crystal, symmetry, functional, mean free path of conduction electrons at room temperature with the r2SCAN meta-GGA [nm]
GaCuLa2, "Amm2, no. 38", "phonons alone in r2SCAN, at 300 K", 4.0
Nd2MgGe2, P4/mbm, "phonons alone in r2SCAN, at 300 K", 6.7
Al3Ag2Ca, "P6/mmm, no. 191", "phonons alone in r2SCAN, at 300 K", 16.1
Ca2Cu9Au, Pmmm, "phonons alone in r2SCAN, at 300 K", 16.6